First-principles data

r²SCAN+rVV10 gives Cd2Hg2SSe3 (Pm) an alloy formation enthalpy from the Pm parent compounds Cd4SSe3 and Hg4SSe3 of 4.803 meV per atom.